DFT results

Q: What does r2SCAN+rVV10 give for LaPdBi (P63mc)?
A: The magnetic moment is 0.00 μB per formula unit.

Q: What does HSE06 hybrid DFT give for Ac2Ni3O9 (I23)?
A: The total magnetic moment is 0.00 μB/formula unit.

Task: estimate the r2SCAN+U result for BaLaCuTiO6 (Pma2).
Answer: total spin moment 0.00 μB/formula unit

Q: What does r2SCAN+rVV10 give for potassium borohydride (P4_2/nmc, no. 137)?
A: The net magnetic moment is 0.00 μB per formula unit.

Q: What does r2SCAN+rVV10 give for B2 CoFe (Pm-3m, no. 221)?
A: The net moment per formula unit is 4.82 μB.

Q: What does r2SCAN meta-GGA give for Mn1 N18 Nb35 (Cm, no. 8)?
A: The total magnetic moment is 0.00 μB per formula unit.

Q: What does r2SCAN+rVV10 give for Bi5 K1 Nb4 O18 (Cm, no. 8)?
A: The magnetic moment per formula unit is 0.00 μB.

Q: What does DFT (PBEsol) give for weberite Na2NiCrF7?
A: The magnetic moment per formula unit is 5.00 μB.